Computed values

crystal  symmetry  method  remark  result
hexagonal YFe₃Si₂  P6/mmm  r2SCAN  -  net moment per formula unit 0.00 μB
spinel ZnNi₂O₄  -  rSCAN  -  magnetic moment 2.00 μB/formula unit
Ni2Cu4Al  R3m  r2SCAN  another spin order may be lower  total magnetic moment 0.55 μB/formula unit
K3Fe2Cl7F2  Cm  r2SCAN+U+rVV10  -  net magnetic moment 0.00 μB per formula unit
hexagonal VNbS₄  P6̄m2  optB86b-vdW  doubtful; another spin order may be lower  magnetic moment per formula unit 0.98 μB
K2MnF4  I4/mmm  PBEsol  other calculations of this phase find no net moment  net magnetic moment 5.00 μB per formula unit
rhombohedral LuO₂H  R3̄m  HSE06  -  net moment 0.00 μB per formula unit
tetragonal ScAsO₄ (scandium arsenate)  I4₁/a  PBE  -  net magnetic moment 0.00 μB/formula unit
PbCd2Ni6Te3O18  P63/m  r2SCAN+U  -  magnetic moment 0.00 μB per formula unit
hexagonal Y₁₀In₃As₃  P6̄2m  r2SCAN  -  net magnetic moment 1.58 μB per formula unit
orthorhombic NaMnZrF₇  Cmcm  r2SCAN  another spin order may be lower  total magnetic moment 5.0 μB per formula unit
monoclinic Ba₄Fe₄O₁₁  Cm  r2SCAN  -  total spin moment 0.00 μB per formula unit